Calculated properties

Task: estimate the DFT-r2SCAN result for Mg5HfRh6 (Cmmm).
Answer: Re ε_r at 633 nm wavelength -3.5 and absorptive part ε_2 of the complex permittivity for 633 nm light 16

Task: estimate the DFT-r2SCAN result for LaMgAgAl (F-43m).
Answer: Re ε_r at 633 nm wavelength 1.0 and absorptive part ε_2 of the complex permittivity for 633 nm light 26

Q: What does DFT-r2SCAN give for TaAs2 (C2/m)?
A: The Re ε_r at 633 nm wavelength is 19 and the absorptive part ε_2 of the complex permittivity for 633 nm light is 15.

Task: estimate the DFT-r2SCAN result for La5Rh3In2 (I213).
Answer: Re ε_r at 633 nm wavelength 6.0 and absorptive part ε_2 of the complex permittivity for 633 nm light 16

Task: estimate the DFT-r2SCAN result for Zr2RuIr3Si4 (P-4m2).
Answer: Re ε_r at 633 nm wavelength 11 and absorptive part ε_2 of the complex permittivity for 633 nm light 14

Task: estimate the r2SCAN+rVV10 result for Sn5PTe4 (Imm2).
Answer: Re ε_r at 633 nm wavelength -12 and absorptive part ε_2 of the complex permittivity for 633 nm light 48

Task: estimate the DFT-r2SCAN result for CrRhGa2 (Fm-3m).
Answer: Re ε_r at 633 nm wavelength 5.0 and absorptive part ε_2 of the complex permittivity for 633 nm light 18

Q: What does DFT-r2SCAN give for Y2InGa (P4/mmm)?
A: The Re ε_r at 633 nm wavelength is 0.46 and the absorptive part ε_2 of the complex permittivity for 633 nm light is 21.